Simulation summary

Q: What does r2SCAN give for Li2O5Os in Cc, No. 9?
A: The cell volume is 375.7 Å³ and the number of formula units Z is 4.

Task: estimate the r²SCAN+rVV10 result for AsGeH3O6 in P1, No. 1.
Answer: cell volume V 96.36 Å³ and number of formula units Z 1

Q: What does r²SCAN+D4 give for Ba2F6Zn in P-3m1, No. 164?
A: The conventional cell volume is 129.6 Å³ and the number of atoms in the cell is 9.

Task: estimate the MACE-MPA-0+D3(BJ) (machine-learned potential) result for As4CaK2Rb2Sr3 in Fmm2, No. 42.
Answer: unit cell volume 1700 Å³ and number of formula units Z 4

Q: What does r²SCAN+rVV10 give for Co5Ni in P-62m?
A: The volume of the unit cell (6 atoms) is 62.98 Å³ and the volume per atom is 10.50 Å³.

Task: estimate the PBEsol result for SrPd2P4 in I4/mmm.
Answer: volume of the unit cell (Z = 2) 265.5 Å³ and volume per atom 18.97 Å³

Task: estimate the r2SCAN result for Ga2O6SiZn in P4/mmm, No. 123.
Answer: cell volume 97.82 Å³ and number of atoms in the cell 10

Task: estimate the PBEsol result for HfTaB4 in Pmmm.
Answer: volume of the conventional unit cell 56.07 Å³ and number of formula units Z 1

Task: estimate the SevenNet-0 (machine-learned potential) result for Ru3Ag2Cu2 in I4mm.
Answer: cell volume V 202.2 Å³ and number of formula units Z 2

Task: estimate the PBEsol result for WNi2Pt2 in C2/m.
Answer: volume of the conventional unit cell (Z = 2) 132.4 Å³

Task: estimate the PBEsol result for Ag2MgSe3SiTe in Cc, No. 9.
Answer: volume of the conventional unit cell (Z = 4) 837.9 Å³

Q: What does MACE-MPA-0 (machine-learned potential) give for CoTa in P-6m2, No. 187?
A: The unit cell volume is 29.26 Å³ and the number of atoms in the cell is 2.

Q: What does r2SCAN give for CoFe4Zr in F-43m, No. 216?
A: The unit cell volume (Z = 4) is 321.4 Å³.

Q: What does PBEsol give for NaMgBi in P4/nmm?
A: The unit cell volume is 170.9 Å³ and the number of atoms in the cell is 6.

Q: What does r2SCAN give for Ca2AuC in Cmcm?
A: The cell volume V (16 atoms) is 337.4 Å³ and the volume per atom is 21.08 Å³.

Q: What does SCAN+rVV10 give for ordered Sn1.5Si1.5C in P3m1, No. 156?
A: The unit cell volume (8 atoms) is 145.6 Å³.